First-principles data

At the r²SCAN level, triclinic Cu3Mo2O8(OH)2 (P-1) shows an average frequency weighted by the Cu partial VDOS of 196 cm⁻¹, an average frequency weighted by the Mo partial VDOS of 292 cm⁻¹, an average frequency weighted by the O partial VDOS of 438 cm⁻¹ and an average frequency weighted by the H partial VDOS of 1676 cm⁻¹. According to r²SCAN, AuIrF6 (P-1) has an abs(m_spin) on Au (SOC) of 0.46 μ_B. At the r²SCAN level, fergusonite erbium tantalate (C2/c) (for T = 600 K) shows a force from third-order IFCs as % of that from second-order IFCs at classical thermal displacements of 20, a four-phonon percentage of the total scattering rate of heat-carrying phonons of 10 and a percentage contribution of tunneling to thermal conductivity of 18. At the r²SCAN+rVV10 level, tetragonal ordered Cs0.5K0.5YbP (P4mm) (for T = 300 K) shows a κL along a of 1.2 W m⁻¹ K⁻¹, a lattice thermal conductivity κl in the b direction of 1.2 W m⁻¹ K⁻¹ and a lattice thermal conductivity along [001] of 0.50 W m⁻¹ K⁻¹. At the r²SCAN level, tetragonal silver copper antimonide (Ag2CuSb) (P4/mmm) shows an absorption cross section per unit volume of a small sphere in water from 400 to 700 nm of 15 μm²/μm³ and an absorption cross section per unit volume of a small sphere in water from 700 to 1350 nm of 7.3 μm²/μm³. According to r²SCAN, tetragonal erbium iron germanide (ErFe4Ge2) (P42/mnm) has a worst-axis resistivity scaling figure of merit ρ0 × λ of 20.8 ×10⁻¹⁶ Ω m² and a spin polarization of the current of 44 %. At the HSE06 level, tetragonal ordered In0.5Ga0.5As(110) surface (I-42d) (As termination above InGa, from the bulk band edges) shows a surface electron affinity χ of 4.38 eV. At the HSE06 level, ZnCrTi(PO4)3 (R3c) shows a calculated direct band gap of 3.83 eV.